First-principles data

zinc-blende CdSe (F-43m, #216) by PBE+D3(BJ)+SOC → volume of the conventional unit cell 229.6 Å³, number of formula units Z 4
NbC (Amm2, #38) by MACE-MPA-0 (machine-learned potential) → volume of the conventional unit cell 47.03 Å³, number of atoms in the cell 4, volume per atom 11.76 Å³